Calculations on Al_Mg in Li2MgBr4 [Cmmm] with HSE06 hybrid DFT yield a (+/-) thermodynamic transition level above the valence band edge of 4.17 eV and a (+/-) thermodynamic transition level below the conduction band edge of 1.63 eV.

With PBE0, we obtain for the Sr_Hf-Mg_Hf complex in HfZrO4 [Pc] (ordered alloy phase) (remark: the host may rearrange around Mg_Hf–Sr_Hf(+1)) a (+/0) thermodynamic transition level above the valence band edge of 1.17 eV.

With HSE06 hybrid DFT, we obtain for the V_Ga-P_N complex in GaN (remark: P_N–v_Ga can rearrange into a lower defect) a (-/2-) thermodynamic transition level above the valence band edge of 2.41 eV, a (-/2-) thermodynamic transition level below the conduction band edge of 0.78 eV, a (2-/3-) thermodynamic transition level above the valence band edge of 2.90 eV and a (2-/3-) thermodynamic transition level below the conduction band edge of 0.29 eV.

Calculations on Al_Ge in Zr3GeO8 [I-42m] with r²SCAN with HSE06 band edges yield a (+/-) thermodynamic transition level above the valence band edge of 0.95 eV and a (+/-) thermodynamic transition level below the conduction band edge of 4.77 eV.

Calculations on interstitial Se in Ba4SeS3 [Cmmm] with r²SCAN+rVV10 with HSE06 band edges yield a (2+/+) thermodynamic transition level above the valence band edge of 0.63 eV, a (2+/+) thermodynamic transition level below the conduction band edge of 2.37 eV, a (+/0) thermodynamic transition level above the valence band edge of 0.74 eV and a (+/0) thermodynamic transition level below the conduction band edge of 2.25 eV.

Calculations on Sb_Ga in GaAl3Sb4 [P-43m] with r²SCAN+rVV10 with HSE06 band edges (remark: further charges may be stable) yield a (2+/+) thermodynamic transition level above the valence band edge of 0.38 eV, a (2+/+) thermodynamic transition level below the conduction band edge of 0.74 eV, a (+/0) thermodynamic transition level above the valence band edge of 0.77 eV and a (+/0) thermodynamic transition level below the conduction band edge of 0.36 eV.

Calculations on Ga on Ge's site in α-GeSe [Pnma] with r²SCAN+rVV10 with HSE06 band edges yield a (+/0) thermodynamic transition level above the valence band edge of 0.29 eV, a (+/0) thermodynamic transition level below the conduction band edge of 1.07 eV, a (0/-) thermodynamic transition level above the valence band edge of 0.42 eV and a (0/-) thermodynamic transition level below the conduction band edge of 0.94 eV.

With HSE06 hybrid DFT, we obtain for the Co_i-Zn_Si complex in Si a (+/0) thermodynamic transition level above the valence band edge of 0.07 eV, a (+/0) thermodynamic transition level below the conduction band edge of 1.07 eV, a (0/-) thermodynamic transition level above the valence band edge of 0.37 eV and a (0/-) thermodynamic transition level below the conduction band edge of 0.77 eV.

With r²SCAN with HSE06 band edges, we obtain for Nb_Ga in ZnInGaO4 [R3m] (remark: further charges may be stable) a (2+/+) thermodynamic transition level above the valence band edge of 2.62 eV and a (2+/+) thermodynamic transition level below the conduction band edge of 0.39 eV.

With HSE06 hybrid DFT, we obtain for Cl_O in Ba2Bi2O7 [Imma] (4e (0, 0.25, 0.85)) (remark: further charges may be stable) a (+/0) thermodynamic transition level above the valence band edge of 1.42 eV and a (+/0) thermodynamic transition level below the conduction band edge of 0.01 eV.

Calculations on V_La in non-crystalline La2Si2O7 (mean value for the sites sampled) with r2SCAN meta-GGA (remark: the same calculation in HSE06 failed its lab check; a learned potential made the glass) yield a (-/2-) thermodynamic transition level above the valence band edge of 1.63 eV, a (2-/3-) thermodynamic transition level above the valence band edge of 0.90 eV and a (-/3-) thermodynamic transition level above the valence band edge of 1.27 eV.

With HSE06 hybrid DFT, we obtain for Cd on Cs's site in CsErCdTe3 [Cmcm] (remark: 4f levels left out) a (+/0) thermodynamic transition level above the valence band edge of 0.71 eV, a (+/0) thermodynamic transition level below the conduction band edge of 1.48 eV, a (0/-) thermodynamic transition level above the valence band edge of 0.96 eV and a (0/-) thermodynamic transition level below the conduction band edge of 1.23 eV.

With r²SCAN with HSE06 band edges, we obtain for Co_Zn in wurtzite ZnSe a (0/-) thermodynamic transition level above the valence band edge of 2.18 eV and a (0/-) thermodynamic transition level below the conduction band edge of 0.27 eV.

With HSE06 hybrid DFT, we obtain for Cd_i in MgCd3Te4 [P-43m] (remark: further charges may be stable) a (+/0) thermodynamic transition level above the valence band edge of 1.76 eV and a (+/0) thermodynamic transition level below the conduction band edge of 0.23 eV.

Calculations on N_O in SrZn2O3 [Immm] (4j, frac. coords. 0.5 0 0.2) with HSE06 hybrid DFT yield a (3+/0) thermodynamic transition level above the valence band edge of 0.41 eV, a (3+/0) thermodynamic transition level below the conduction band edge of 2.57 eV, a (0/-) thermodynamic transition level above the valence band edge of 0.99 eV and a (0/-) thermodynamic transition level below the conduction band edge of 1.99 eV.

With r²SCAN with HSE06 band edges, we obtain for N_Si in YSi3N5 [P2_12_12_1] (at (0.03, 0.66, 0.84), Wyckoff 4a) (remark: further charges may be stable) a (+/0) thermodynamic transition level above the valence band edge of 2.26 eV, a (+/0) thermodynamic transition level below the conduction band edge of 2.88 eV, a (0/-) thermodynamic transition level above the valence band edge of 3.08 eV and a (0/-) thermodynamic transition level below the conduction band edge of 2.06 eV.